{"compound": "Ti3TaC4", "space_group": "Pm-3m", "method": "PBEsol+DMFT at 600 K with a fixed double counting", "magnetic ions' share of the states at the poorer edge of the gap by DMFT, taken as 0 if there is no gap or a wide band sets it [%]": 0.00}
{"compound": "Ni1 Pd7", "space_group": "Fm3̄m", "method": "PBEsol+DMFT at 600 K with a fixed double counting", "magnetic ions' share of the states at the poorer edge of the gap by DMFT, taken as 0 if there is no gap or a wide band sets it [%]": 0.00}
{"compound": "Mn11 Mo2 Ti6", "space_group": "P6̄m2", "system": "double counting: fixed, bands: pbesol, kelvin: 300", "method": "PBEsol+DMFT at 300 K with a fixed double counting", "magnetic ions' share of the states at the poorer edge of the gap by DMFT, taken as 0 if there is no gap or a wide band sets it [%]": 0.00}
{"compound": "Co3 Ga1 Pr3", "space_group": "Cmcm", "system": "double counting: fixed, bands: r2scan, kelvin: 600", "method": "r²SCAN+DMFT at 600 K with a fixed double counting", "remark": "4f levels left out", "magnetic ions' share of the states at the poorer edge of the gap by DMFT, taken as 0 if there is no gap or a wide band sets it [%]": 0.00}
{"compound": "As1 Fe1 Mn1", "space_group": "P6̄2m", "method": "r²SCAN+DMFT at 600 K with a fixed double counting", "magnetic ions' share of the states at the poorer edge of the gap by DMFT, taken as 0 if there is no gap or a wide band sets it [%]": 0.00, "mean lasting moment of the Fe atoms by DMFT [μB]": 0.93}
{"compound": "ScZrMn3Co", "space_group": "Cm", "system": "double counting: fixed, bands: pbesol, kelvin: 600", "method": "PBEsol+DMFT at 600 K with a fixed double counting", "magnetic ions' share of the states at the poorer edge of the gap by DMFT, taken as 0 if there is no gap or a wide band sets it [%]": 0.00}
{"compound": "AcFeNi2", "space_group": "R-3m", "system": "double counting: fixed, bands: r2scan, kelvin: 600", "method": "r²SCAN+DMFT at 600 K with a fixed double counting", "magnetic ions' share of the states at the poorer edge of the gap by DMFT, taken as 0 if there is no gap or a wide band sets it [%]": 0.00}
{"compound": "calcite-type VBO₃", "system": "u: 8.1, double counting: following, bands: r2scan, kelvin: 600", "method": "r²SCAN+DMFT at 600 K with U = 8.1 eV", "magnetic ions' share of the states at the poorer edge of the gap by DMFT, taken as 0 if there is no gap or a wide band sets it [%]": 90}
{"compound": "Co2 Cu3 Y1", "space_group": "Pmma", "system": "double counting: fixed, bands: r2scan, kelvin: 600", "method": "r²SCAN+DMFT at 600 K with a fixed double counting", "magnetic ions' share of the states at the poorer edge of the gap by DMFT, taken as 0 if there is no gap or a wide band sets it [%]": 0.00}
{"compound": "Al5 Co2", "space_group": "P6₃/mmc", "method": "r²SCAN+DMFT at 600 K with a fixed double counting", "magnetic ions' share of the states at the poorer edge of the gap by DMFT, taken as 0 if there is no gap or a wide band sets it [%]": 0.00}
{"compound": "1T-CrSe₂", "system": "double counting: fixed, kelvin: 600", "method": "r²SCAN+DMFT at 600 K with a fixed double counting", "magnetic ions' share of the states at the poorer edge of the gap by DMFT, taken as 0 if there is no gap or a wide band sets it [%]": 0.00}
{"compound": "N7 Si4 Sr1 Ti1", "space_group": "P6₃mc", "system": "u: 4.4, double counting: following, bands: pbesol, kelvin: 600", "method": "PBEsol+DMFT at 600 K with U = 4.4 eV", "magnetic ions' share of the states at the poorer edge of the gap by DMFT, taken as 0 if there is no gap or a wide band sets it [%]": 80}
{"compound": "N1 Ta1 Ti1", "space_group": "P4/nmm", "system": "double counting: following, bands: r2scan, kelvin: 600", "method": "r²SCAN+DMFT at 600 K", "magnetic ions' share of the states at the poorer edge of the gap by DMFT, taken as 0 if there is no gap or a wide band sets it [%]": 0.00}
{"compound": "Co2 In5 Zr4", "space_group": "P2/m", "method": "r²SCAN+DMFT at 600 K with a fixed double counting", "magnetic ions' share of the states at the poorer edge of the gap by DMFT, taken as 0 if there is no gap or a wide band sets it [%]": 0.00}
{"compound": "fct FePt", "method": "PBEsol+DMFT at 600 K with a fixed double counting", "magnetic ions' share of the states at the poorer edge of the gap by DMFT, taken as 0 if there is no gap or a wide band sets it [%]": 0.00, "mean lasting moment of the Fe atoms by DMFT [μB]": 2.66}
{"compound": "Ba2LaNb5O15", "space_group": "P4/mbm", "method": "PBEsol+DMFT at 600 K", "magnetic ions' share of the states at the poorer edge of the gap by DMFT, taken as 0 if there is no gap or a wide band sets it [%]": 0.00}
{"compound": "Co4 Ge6 Mn2 Y1", "space_group": "Cmmm", "system": "double counting: fixed, bands: r2scan, kelvin: 600", "method": "r²SCAN+DMFT at 600 K with a fixed double counting", "magnetic ions' share of the states at the poorer edge of the gap by DMFT, taken as 0 if there is no gap or a wide band sets it [%]": 0.00, "mean lasting moment of the Mn atoms by DMFT [μB]": 2.35}
{"compound": "Cr1 Ge4 Mo1", "space_group": "F222", "system": "double counting: fixed, bands: pbesol, kelvin: 600", "method": "PBEsol+DMFT at 600 K with a fixed double counting", "magnetic ions' share of the states at the poorer edge of the gap by DMFT, taken as 0 if there is no gap or a wide band sets it [%]": 0.00}
{"compound": "Fe5 La1 P3", "space_group": "Cmcm", "system": "j: 1.0, double counting: fixed, bands: r2scan, kelvin: 600", "method": "r²SCAN+DMFT at 600 K with J = 1 eV and a fixed double counting", "magnetic ions' share of the states at the poorer edge of the gap by DMFT, taken as 0 if there is no gap or a wide band sets it [%]": 0.00}
{"compound": "Cr1 Ni8 Si2", "space_group": "Immm", "system": "double counting: fixed, bands: pbesol, kelvin: 600", "method": "PBEsol+DMFT at 600 K with a fixed double counting", "magnetic ions' share of the states at the poorer edge of the gap by DMFT, taken as 0 if there is no gap or a wide band sets it [%]": 0.00}
{"compound": "Tc1 Th2 V3", "space_group": "R3̄m", "system": "double counting: fixed, kelvin: 600", "method": "PBEsol+DMFT at 600 K with a fixed double counting", "magnetic ions' share of the states at the poorer edge of the gap by DMFT, taken as 0 if there is no gap or a wide band sets it [%]": 0.00}
{"compound": "Nb1 O1", "space_group": "Pm3̄m", "method": "r²SCAN+DMFT at 600 K", "magnetic ions' share of the states at the poorer edge of the gap by DMFT, taken as 0 if there is no gap or a wide band sets it [%]": 0.00}
{"compound": "NiPd6Sb", "space_group": "Fm-3m", "system": "double counting: fixed, bands: r2scan, kelvin: 600", "method": "r²SCAN+DMFT at 600 K with a fixed double counting", "magnetic ions' share of the states at the poorer edge of the gap by DMFT, taken as 0 if there is no gap or a wide band sets it [%]": 0.00}
{"compound": "Cr1 Rh3", "space_group": "Pm3̄m", "method": "r²SCAN+DMFT at 600 K with a fixed double counting", "magnetic ions' share of the states at the poorer edge of the gap by DMFT, taken as 0 if there is no gap or a wide band sets it [%]": 0.00}